{"formula": "Nb3N2", "sg": "R-3c", "xc": "r2SCAN+rVV10", "volume of the unit cell (hexagonal axes) [Å³]": 370.8, "number of atoms in the cell": 30, "volume per atom [Å³]": 12.36}
{"formula": "Te5Se3O16", "sg": "Pm", "xc": "MACE-MPA-0+D3(BJ) (machine-learned potential)", "remark": "doubtful: it relaxed to a cell whose proportions differ from the given one's by over 8%", "cell volume (24 atoms) [Å³]": 362.8, "volume per atom [Å³]": 15.12}
{"formula": "fcc Li", "xc": "DFT-PBE", "cell volume V [Å³]": 83.11, "number of atoms in the cell": 4}
{"formula": "HgIn2ZrBr6", "sg": "R3", "xc": "r2SCAN+rVV10", "unit cell volume (hexagonal axes, 30 atoms) [Å³]": 1110, "volume per atom [Å³]": 37.00}
{"formula": "Au2 Nb3", "sg": "I4/mmm", "xc": "DFT-PBEsol", "unit cell volume (10 atoms) [Å³]": 172.5, "volume per atom [Å³]": 17.25}
{"formula": "Mg1 Pb2 Sn1 Te4", "sg": "P2/m", "xc": "DFT (LDA)", "volume of the conventional unit cell (Z = 1) [Å³]": 244.5}
{"formula": "As2 Co3 P1 Sc6", "sg": "C2", "xc": "DFT-PBEsol", "unit-cell volume [Å³]": 397.6, "number of formula units Z": 2, "volume per atom [Å³]": 16.57}
{"formula": "In1 La1 Zn2", "sg": "Pmma", "xc": "SevenNet-0 (machine-learned potential)", "cell volume V (Z = 2) [Å³]": 180.9}
{"formula": "Mg3 Mo1 N4", "sg": "Pmn2₁", "xc": "DFT-r2SCAN", "unit-cell volume (16 atoms) [Å³]": 204.5, "volume per atom [Å³]": 12.78}
{"formula": "Ir1 Ni2 Pd1 Si4", "sg": "Pm", "xc": "DFT-PBEsol", "cell volume V [Å³]": 105.4, "number of formula units Z": 1}
{"formula": "Ni1 Se4 Te1", "sg": "P1̄", "xc": "rVV10", "unit cell volume [Å³]": 142.7, "number of atoms in the cell": 6}
{"formula": "Mo1 Pt1 Zn1", "sg": "P4mm", "xc": "r2SCAN+SOC", "unit cell volume (Z = 2) [Å³]": 88.35, "volume per atom [Å³]": 14.73}
{"formula": "Hf1 N2 O1 Ti1", "sg": "I4mm", "xc": "DFT-PBEsol", "volume of the unit cell (Z = 2) [Å³]": 155.8}
{"formula": "As1 In7 Sb6", "sg": "I4̄m2", "xc": "DFT-PBEsol", "cell volume V (Z = 2) [Å³]": 942.8, "volume per atom [Å³]": 33.67}
{"formula": "H1 S1 Y1", "sg": "P2₁3", "xc": "r2SCAN+D4", "cell volume (Z = 4) [Å³]": 210.8}
{"formula": "Cu6 I1 Lu1 O8", "sg": "Fm3̄m", "xc": "r2SCAN+U", "cell volume (64 atoms) [Å³]": 784.6, "volume per atom [Å³]": 12.26}
{"formula": "Sc3Al4Ge2", "sg": "P-62m", "xc": "SevenNet-l3i5 (machine-learned potential)", "unit cell volume [Å³]": 163.2, "number of atoms in the cell": 9}
{"formula": "L12 Al₃Y", "sg": "Pm3̄m", "xc": "rev-vdW-DF2", "volume of the unit cell [Å³]": 76.66, "number of atoms in the cell": 4, "volume per atom [Å³]": 19.16}
{"formula": "Cl1 F3 K2 Pd1", "sg": "Amm2", "xc": "DFT-PBEsol", "unit-cell volume (Z = 2) [Å³]": 275.9}
{"formula": "Ir1 Pt1 Si2", "sg": "Pmc2₁", "xc": "PET-OMat-S (machine-learned potential)", "unit cell volume [Å³]": 119.2, "number of formula units Z": 2}
{"formula": "HfZrVN3", "sg": "P3m1", "xc": "PET-MAD-S 1.6 (machine-learned potential)", "unit cell volume [Å³]": 65.05, "number of formula units Z": 1}
{"formula": "F7 Li1 V2", "sg": "C2/c", "xc": "DFT-r2SCAN", "unit-cell volume (40 atoms) [Å³]": 447.2}
{"formula": "Hg1 Mg2 S2 Te2 Zn1", "sg": "Fmm2", "xc": "MACE-MPA-0 (machine-learned potential)", "unit-cell volume [Å³]": 916.2, "number of formula units Z": 4}
{"formula": "LaZn", "sg": "Pm-3m", "xc": "DFT-PBE", "unit cell volume (2 atoms) [Å³]": 53.19}
{"formula": "Cd1 I4 Pb1", "sg": "P3m1", "xc": "r2SCAN+rVV10", "cell volume V [Å³]": 233.0, "number of atoms in the cell": 6}
{"formula": "Al8 Hf1 Zr3", "sg": "P3m1", "xc": "r2SCAN+SOC", "unit cell volume [Å³]": 209.4, "number of formula units Z": 1}
{"formula": "Be6 Nb3 Ni20", "sg": "Fm3̄m", "xc": "DFT-r2SCAN", "volume of the conventional unit cell [Å³]": 1218, "number of formula units Z": 4}
{"formula": "Al6 B19 N5 O30", "sg": "Cm", "xc": "DFT-r2SCAN", "unit cell volume [Å³]": 925.2, "number of atoms in the cell": 120}
{"formula": "Ba1 N2 Zr1", "sg": "P4/nmm", "xc": "DFT-r2SCAN", "unit cell volume (Z = 2) [Å³]": 146.2, "volume per atom [Å³]": 18.27}
{"formula": "Ce1 Co2 P2", "sg": "I4/mmm", "xc": "DFT-r2SCAN", "unit-cell volume [Å³]": 143.2, "number of atoms in the cell": 10}
{"formula": "N2 O3 Sc6", "sg": "C2/m", "xc": "SevenNet-l3i5 (machine-learned potential)", "volume of the conventional unit cell [Å³]": 274.8, "number of atoms in the cell": 22}
{"formula": "Ge1 Pt1", "sg": "P6₃/mmc", "xc": "DFT (LDA)", "cell volume (Z = 2) [Å³]": 67.15}